First-principles data

At the revPBE level, rhombohedral perovskite KNbO3 shows a unit cell volume (hexagonal axes) of 207.1 Å³ and a number of atoms in the cell of 15.
According to r2SCAN meta-GGA, K8MnGa7O16(OH)4 [P1] has a unit cell volume of 603.6 Å³ and a number of atoms in the cell of 40.
At the PET-OMat-S (machine-learned potential) level, TaCoNiAl [P4mm, tetragonal] shows a unit cell volume of 52.02 Å³ and a number of formula units Z of 1.
At the HSE06 hybrid DFT level, Ca2NBr [R-3m] shows a unit cell volume (hexagonal axes) of 245.3 Å³ and a number of formula units Z of 3.
At the rVV10 level, InAuB2C2 [P-3m1, trigonal] shows a unit cell volume (6 atoms) of 77.60 Å³.
At the r2SCAN+rVV10 level, RbLiNp2Te4 [Cmcm, orthorhombic] shows a unit cell volume of 1107 Å³, a number of formula units Z of 4 and a volume per atom of 34.60 Å³.
According to r2SCAN meta-GGA, Sc2Ti3Si4 [Pnma, orthorhombic] has a unit cell volume (36 atoms) of 592.6 Å³ and a volume per atom of 16.46 Å³.
According to HSE06 hybrid DFT, MgVGe [P4/nmm, tetragonal] has a unit cell volume of 98.87 Å³ and a number of formula units Z of 2.
According to r2SCAN meta-GGA, CuAlO2 [I-4m2, tetragonal] has a unit cell volume (Z = 2) of 99.84 Å³.
At the DFT (PBE) level, In2AlSb3 [I-4m2] shows a unit cell volume of 411.3 Å³, a number of formula units Z of 2 and a volume per atom of 34.27 Å³.
According to r2SCAN+rVV10, C16H20N2O2 [P21] has a unit cell volume of 679.2 Å³ and a number of formula units Z of 2.
At the r2SCAN meta-GGA level, BiAuO2 [C2/c, monoclinic] shows a unit cell volume of 308.0 Å³ and a number of formula units Z of 4.